Calculated properties

r²SCAN+rVV10 gives AlIn7P8 [No. 216] a gap slope with pressure of 82.2 meV/GPa, a calculated gap slope with log volume of -6.01 eV and a hydrostatic bulk modulus of 73.1 GPa.
r²SCAN+U gives GaFeZnO4 [No. 74] a gap slope with pressure of -7.8 meV/GPa, a calculated gap slope with log volume of 1.49 eV, a calculated least direct gap slope with log volume of 1.47 eV, a log moment slope with log volume of 0.02 and a hydrostatic bulk modulus of 190 GPa.
r²SCAN+U gives FeGa2VO6 [C2/c] a gap slope with pressure of -20.4 meV/GPa, a calculated gap slope with log volume of 3.47 eV, a calculated least direct gap slope with log volume of 2.98 eV, a log moment slope with log volume of 0.14 and a hydrostatic bulk modulus of 170 GPa.
r²SCAN predicts that Ag3PF6Cl2 [No. 12] has a gap slope with pressure of -115 meV/GPa, a calculated gap slope with log volume of 2.14 eV, a calculated least direct gap slope with log volume of 3.44 eV and a hydrostatic bulk modulus of 18.7 GPa.
r²SCAN+rVV10 gives GeSbS [Pnna] a gap slope with pressure of -154 meV/GPa, a calculated gap slope with log volume of 2.45 eV, a calculated least direct gap slope with log volume of 2.74 eV and a hydrostatic bulk modulus of 15.9 GPa.
r²SCAN gives MgAgSb (magnesium silver antimonide) [No. 120] a gap slope with pressure of 38.1 meV/GPa, a calculated gap slope with log volume of -2.39 eV, a calculated least direct gap slope with log volume of -2.61 eV and a hydrostatic bulk modulus of 62.7 GPa.
r²SCAN+rVV10 gives Ti2TeSe6 [No. 12] a gap slope with pressure of -102 meV/GPa, a calculated gap slope with log volume of 2.74 eV, a calculated least direct gap slope with log volume of 1.47 eV and a hydrostatic bulk modulus of 26.8 GPa.
r²SCAN predicts that KYN4H8 [No. 15] has a gap slope with pressure of 186 meV/GPa, a calculated gap slope with log volume of -3.22 eV, a calculated least direct gap slope with log volume of -2.72 eV and a hydrostatic bulk modulus of 17.3 GPa.
r²SCAN predicts that MgBa3Si2O8 [No. 147] has a gap slope with pressure of 31.3 meV/GPa, a calculated gap slope with log volume of -3.15 eV, a calculated least direct gap slope with log volume of -3.04 eV and a hydrostatic bulk modulus of 101 GPa.
r²SCAN+rVV10 gives ScAgP2S6 [No. 163] a gap slope with pressure of -61.6 meV/GPa, a calculated gap slope with log volume of 1.54 eV, a calculated least direct gap slope with log volume of 1.21 eV and a hydrostatic bulk modulus of 25.1 GPa.
r²SCAN+rVV10 predicts that SnCa3Te4 [No. 123] has a gap slope with pressure of -43.1 meV/GPa, a calculated gap slope with log volume of 1.85 eV, a calculated least direct gap slope with log volume of 1.85 eV and a hydrostatic bulk modulus of 42.8 GPa.
r²SCAN+rVV10 predicts that SnBi4S7 [No. 11] has a gap slope with pressure of -40.7 meV/GPa, a calculated gap slope with log volume of 1.22 eV, a calculated least direct gap slope with log volume of 1.15 eV and a hydrostatic bulk modulus of 29.9 GPa.
r²SCAN+rVV10 predicts that PS [No. 14] has a gap slope with pressure of -205 meV/GPa, a calculated gap slope with log volume of 2.34 eV, a calculated least direct gap slope with log volume of 2.29 eV and a hydrostatic bulk modulus of 11.4 GPa.
r²SCAN+rVV10 gives SO2F2 (sulfuryl fluoride) [No. 92] a gap slope with pressure of 36.9 meV/GPa, a calculated gap slope with log volume of -0.39 eV, a calculated least direct gap slope with log volume of -0.51 eV and a hydrostatic bulk modulus of 10.5 GPa.
r²SCAN predicts that BaB2Se6 [Cmce] has a gap slope with pressure of -78.8 meV/GPa, a calculated gap slope with log volume of 1.74 eV, a calculated least direct gap slope with log volume of 1.83 eV and a hydrostatic bulk modulus of 22.1 GPa.
r²SCAN+U gives MnHfAs2O8 [No. 119] a gap slope with pressure of -16.9 meV/GPa, a calculated gap slope with log volume of 2.73 eV, a calculated least direct gap slope with log volume of 2.74 eV, a log moment slope with log volume of 0.05 and a hydrostatic bulk modulus of 161 GPa.
r²SCAN predicts that MgNb2O6 (magnesium niobate) [No. 14] has a gap slope with pressure of 0.8 meV/GPa, a calculated gap slope with log volume of -0.09 eV, a calculated least direct gap slope with log volume of -0.02 eV and a hydrostatic bulk modulus of 110 GPa.
r²SCAN predicts that K3Li2Ba3Al4O20B6F [No. 190] has a gap slope with pressure of 48.2 meV/GPa, a calculated gap slope with log volume of -3.64 eV and a hydrostatic bulk modulus of 75.6 GPa.
r²SCAN+U gives VTi2ScO6 [No. 1] a gap slope with pressure of -16.8 meV/GPa, a calculated gap slope with log volume of 3.19 eV, a calculated least direct gap slope with log volume of 2.18 eV, a log moment slope with log volume of 0.37 and a hydrostatic bulk modulus of 190 GPa.
r²SCAN gives K3AlO3 [C2/m] a gap slope with pressure of 112 meV/GPa, a calculated gap slope with log volume of -4.96 eV, a calculated least direct gap slope with log volume of -4.49 eV and a hydrostatic bulk modulus of 44.4 GPa.
r²SCAN+U predicts that VOF2 [P1] has a gap slope with pressure of -50.1 meV/GPa, a calculated gap slope with log volume of 1.19 eV, a calculated least direct gap slope with log volume of 0.94 eV, a log moment slope with log volume of 0.03 and a hydrostatic bulk modulus of 23.8 GPa.
r²SCAN+rVV10 gives SnCdAg2Te4 [No. 121] a gap slope with pressure of 38.4 meV/GPa, a calculated gap slope with log volume of -1.71 eV, a calculated least direct gap slope with log volume of -1.71 eV and a hydrostatic bulk modulus of 44.5 GPa.
r²SCAN+U predicts that HfVO4 [P2/c] has a gap slope with pressure of -3.0 meV/GPa, a calculated gap slope with log volume of 0.72 eV, a calculated least direct gap slope with log volume of 0.88 eV, a log moment slope with log volume of 0.40 and a hydrostatic bulk modulus of 242 GPa.
r²SCAN+rVV10 gives C14H11O4Rb [No. 15] a gap slope with pressure of -195 meV/GPa, a calculated gap slope with log volume of 2.61 eV, a calculated least direct gap slope with log volume of 2.67 eV and a hydrostatic bulk modulus of 13.4 GPa.